compound  symmetry  theory  volume per atom [Å^3/atom]
CsEuI3  P4/mbm, no. 127  r²SCAN+rVV10  48.1
MgZn2WN4  I-42m, no. 121  WC  12.5
CsRb2K2ReO6  C2/m  DFT-r2SCAN  18.4
SrV2PdSe8  P-3, no. 147  DFT-PBEsol  23.7